First-principles data

Task: estimate the DFT-r2SCAN result for monoclinic HfRhCa$_2$O$_6$ (P2$_1$/c) (temp. 600 K).
Answer: frequency at which the normalised accumulated lattice thermal conductivity for 100 nm crystallites reaches 50% 76 1/cm and frequency at which the normalised accumulated lattice thermal conductivity for 100 nm crystallites reaches 90% 225 1/cm

Q: What does r2SCAN+rVV10 give for GaAl2Te3 (C2/m) (at 600 K)?
A: The frequency at which the normalised accumulated lattice thermal conductivity for 100 nm crystallites reaches 50% is 44 1/cm and the frequency at which the normalised accumulated lattice thermal conductivity for 100 nm crystallites reaches 90% is 86 1/cm.

Task: estimate the r2SCAN+rVV10 result for orthorhombic Bi$_2$MgCa$_2$ (Cmc2$_1$) (temp. 300 K).
Answer: frequency at which the normalised accumulated lattice thermal conductivity for 100 nm crystallites reaches 50% 38 1/cm and frequency at which the normalised accumulated lattice thermal conductivity for 100 nm crystallites reaches 90% 93 1/cm

Task: estimate the DFT-r2SCAN result for calcite-type cadmium(II) carbonate (temp. 300 K).
Answer: frequency at which the normalised accumulated lattice thermal conductivity for 100 nm crystallites reaches 50% 73 1/cm and frequency at which the normalised accumulated lattice thermal conductivity for 100 nm crystallites reaches 90% 174 1/cm

Task: estimate the DFT-r2SCAN result for rhombohedral Zr$_3$Rb$_2$OF$_{12}$ (R$\bar{3}$m) (temp. 600 K).
Answer: frequency at which the normalised accumulated lattice thermal conductivity for 100 nm crystallites reaches 50% 68 1/cm and frequency at which the normalised accumulated lattice thermal conductivity for 100 nm crystallites reaches 90% 285 1/cm

Task: estimate the DFT-r2SCAN result for triclinic Mo$_2$Hg$_2$O$_7$ (P$\bar{1}$) (temp. 600 K).
Answer: frequency at which the normalised accumulated lattice thermal conductivity for 100 nm crystallites reaches 50% 62 1/cm and frequency at which the normalised accumulated lattice thermal conductivity for 100 nm crystallites reaches 90% 765 1/cm

Task: estimate the r2SCAN+rVV10 result for tetragonal ZnAg$_2$SiTe$_4$ (I$\bar{4}$) (temp. 300 K).
Answer: frequency at which the normalised accumulated lattice thermal conductivity for 100 nm crystallites reaches 50% 32 1/cm and frequency at which the normalised accumulated lattice thermal conductivity for 100 nm crystallites reaches 90% 88 1/cm

Task: estimate the DFT-r2SCAN result for orthorhombic Sc$_2$YN$_3$ (Immm) (temp. 300 K).
Answer: frequency at which the normalised accumulated lattice thermal conductivity for 100 nm crystallites reaches 50% 159 1/cm and frequency at which the normalised accumulated lattice thermal conductivity for 100 nm crystallites reaches 90% 349 1/cm

Task: estimate the DFT-r2SCAN result for gamma-orthorhombic elemental boron (temp. 600 K).
Answer: frequency at which the normalised accumulated lattice thermal conductivity for 100 nm crystallites reaches 50% 212 1/cm and frequency at which the normalised accumulated lattice thermal conductivity for 100 nm crystallites reaches 90% 507 1/cm

Task: estimate the DFT-r2SCAN result for rhombohedral GaScZnO$_4$ (R3m) (temp. 600 K).
Answer: frequency at which the normalised accumulated lattice thermal conductivity for 100 nm crystallites reaches 50% 107 1/cm and frequency at which the normalised accumulated lattice thermal conductivity for 100 nm crystallites reaches 90% 258 1/cm

Q: What does DFT-r2SCAN give for MgSnTeO6 (P-31c) (at 300 K)?
A: The frequency at which the normalised accumulated lattice thermal conductivity for 100 nm crystallites reaches 50% is 103 1/cm and the frequency at which the normalised accumulated lattice thermal conductivity for 100 nm crystallites reaches 90% is 257 1/cm.

Task: estimate the r2SCAN+U result for monoclinic NbMnO$_4$ (C2/m) (temp. 300 K).
Answer: frequency at which the normalised accumulated lattice thermal conductivity for 100 nm crystallites reaches 50% 98 1/cm and frequency at which the normalised accumulated lattice thermal conductivity for 100 nm crystallites reaches 90% 306 1/cm

Task: estimate the DFT-r2SCAN result for trigonal TiLaSbO$_6$ (P312) (temp. 600 K).
Answer: frequency at which the normalised accumulated lattice thermal conductivity for 100 nm crystallites reaches 50% 72 1/cm and frequency at which the normalised accumulated lattice thermal conductivity for 100 nm crystallites reaches 90% 289 1/cm

Q: What does r2SCAN+U give for GaCrF6 (R-3) (at 300 K)?
A: The frequency at which the normalised accumulated lattice thermal conductivity for 100 nm crystallites reaches 50% is 100 1/cm and the frequency at which the normalised accumulated lattice thermal conductivity for 100 nm crystallites reaches 90% is 256 1/cm.

Q: What does DFT-r2SCAN give for triclinic CuAgCa$_2$F$_8$ (P$\bar{1}$) (temp. 300 K)?
A: The frequency at which the normalised accumulated lattice thermal conductivity for 100 nm crystallites reaches 50% is 64 1/cm and the frequency at which the normalised accumulated lattice thermal conductivity for 100 nm crystallites reaches 90% is 238 1/cm.

Q: What does DFT-r2SCAN give for monoclinic K$_3$HoP$_2$O$_8$ (P2$_1$/m) (temp. 600 K)?
A: The frequency at which the normalised accumulated lattice thermal conductivity for 100 nm crystallites reaches 50% is 55 1/cm.

Task: estimate the r2SCAN+rVV10 result for monoclinic BiAgBaSe$_3$ (P2$_1$/m) (temp. 300 K).
Answer: frequency at which the normalised accumulated lattice thermal conductivity for 100 nm crystallites reaches 50% 29 1/cm and frequency at which the normalised accumulated lattice thermal conductivity for 100 nm crystallites reaches 90% 90 1/cm

Task: estimate the DFT-r2SCAN result for LiInP2O7 (P21) (at 300 K).
Answer: frequency at which the normalised accumulated lattice thermal conductivity for 100 nm crystallites reaches 50% 57 1/cm and frequency at which the normalised accumulated lattice thermal conductivity for 100 nm crystallites reaches 90% 178 1/cm

Q: What does r2SCAN+rVV10 give for Rb2Ba3Cu2Sb2S10 (C2/m) (at 300 K)?
A: The frequency at which the normalised accumulated lattice thermal conductivity for 100 nm crystallites reaches 50% is 31 1/cm and the frequency at which the normalised accumulated lattice thermal conductivity for 100 nm crystallites reaches 90% is 89 1/cm.

Q: What does r2SCAN+U+rVV10 give for tetragonal FeSr$_2$O$_3$Br (P4/nmm) (temp. 600 K)?
A: The frequency at which the normalised accumulated lattice thermal conductivity for 100 nm crystallites reaches 50% is 72 1/cm and the frequency at which the normalised accumulated lattice thermal conductivity for 100 nm crystallites reaches 90% is 359 1/cm.

Task: estimate the DFT-r2SCAN result for Al2CS (P-4m2) (at 300 K).
Answer: frequency at which the normalised accumulated lattice thermal conductivity for 100 nm crystallites reaches 50% 191 1/cm and frequency at which the normalised accumulated lattice thermal conductivity for 100 nm crystallites reaches 90% 316 1/cm

Q: What does r2SCAN+rVV10 give for Sr2ZnBiN (P21/m) (at 600 K)?
A: The frequency at which the normalised accumulated lattice thermal conductivity for 100 nm crystallites reaches 50% is 42 1/cm and the frequency at which the normalised accumulated lattice thermal conductivity for 100 nm crystallites reaches 90% is 103 1/cm.

Task: estimate the r2SCAN+U result for ZnFeAlO4 (Imma) (at 600 K).
Answer: frequency at which the normalised accumulated lattice thermal conductivity for 100 nm crystallites reaches 50% 102 1/cm and frequency at which the normalised accumulated lattice thermal conductivity for 100 nm crystallites reaches 90% 286 1/cm

Task: estimate the DFT-r2SCAN result for Ca2AgF6 (P-1) (at 300 K).
Answer: frequency at which the normalised accumulated lattice thermal conductivity for 100 nm crystallites reaches 50% 72 1/cm and frequency at which the normalised accumulated lattice thermal conductivity for 100 nm crystallites reaches 90% 259 1/cm

Q: What does DFT-r2SCAN give for BaCuF4 (Cmc21) (at 300 K)?
A: The frequency at which the normalised accumulated lattice thermal conductivity for 100 nm crystallites reaches 50% is 50 1/cm and the frequency at which the normalised accumulated lattice thermal conductivity for 100 nm crystallites reaches 90% is 274 1/cm.

Q: What does r2SCAN+rVV10 give for Ga2TeSeS (Cc) (at 300 K)?
A: The frequency at which the normalised accumulated lattice thermal conductivity for 100 nm crystallites reaches 50% is 45 1/cm and the frequency at which the normalised accumulated lattice thermal conductivity for 100 nm crystallites reaches 90% is 87 1/cm.

Task: estimate the DFT-r2SCAN result for SmMg2H7 (P41212) (at 300 K).
Answer: frequency at which the normalised accumulated lattice thermal conductivity for 100 nm crystallites reaches 50% 80 1/cm and frequency at which the normalised accumulated lattice thermal conductivity for 100 nm crystallites reaches 90% 335 1/cm

Task: estimate the DFT-r2SCAN result for orthorhombic ZnCu$_2$O$_3$ (Pmmn) (temp. 300 K).
Answer: frequency at which the normalised accumulated lattice thermal conductivity for 100 nm crystallites reaches 50% 102 1/cm and frequency at which the normalised accumulated lattice thermal conductivity for 100 nm crystallites reaches 90% 275 1/cm

Q: What does r2SCAN+U give for rhombohedral InScMn$_2$O$_6$ (R3) (temp. 600 K)?
A: The frequency at which the normalised accumulated lattice thermal conductivity for 100 nm crystallites reaches 50% is 83 1/cm and the frequency at which the normalised accumulated lattice thermal conductivity for 100 nm crystallites reaches 90% is 210 1/cm.

Task: estimate the r2SCAN+U result for mullite-type Mn$_2$NdO$_5$ (temp. 300 K).
Answer: frequency at which the normalised accumulated lattice thermal conductivity for 100 nm crystallites reaches 50% 88 1/cm and frequency at which the normalised accumulated lattice thermal conductivity for 100 nm crystallites reaches 90% 256 1/cm

Task: estimate the r2SCAN+rVV10 result for monoclinic MnCa$_5$Se$_6$ (C2/m) (temp. 300 K).
Answer: frequency at which the normalised accumulated lattice thermal conductivity for 100 nm crystallites reaches 50% 68 1/cm and frequency at which the normalised accumulated lattice thermal conductivity for 100 nm crystallites reaches 90% 159 1/cm

Task: estimate the DFT-r2SCAN result for monoclinic palladous sulfate (C2/c) (temp. 600 K).
Answer: frequency at which the normalised accumulated lattice thermal conductivity for 100 nm crystallites reaches 50% 58 1/cm and frequency at which the normalised accumulated lattice thermal conductivity for 100 nm crystallites reaches 90% 188 1/cm